{"compound": "tetragonal Ag4Al3Zn", "space_group": "I4/mmm", "method": "r²SCAN", "permittivity at 633 nm (ε1)": -22, "permittivity at 633 nm (ε2)": 17}
{"compound": "Ag3HgBr2F6", "space_group": "C2/m", "method": "r²SCAN", "formation energy [eV per atom]": -1.08}
{"compound": "spinel N4Si3", "system": "+3% biaxial strain in the (111) plane", "method": "non-SCC DFTB (tight binding)", "lowest optical phonon at the zone centre (negative if imaginary) [cm⁻¹]": -421.5}
{"compound": "SrTeSe2", "space_group": "Pm", "method": "HSE", "calculated least direct gap [eV]": 1.49, "calculated band gap with spin-orbit coupling [eV]": 1.33, "calculated least direct gap with spin-orbit coupling [eV]": 1.48}